First-principles data

Crystal; Symmetry; Theory; Magnetization M [Bohr magnetons per atom]
Ni3Ag2PtCu9; Cm; HSE06 hybrid DFT; 0.18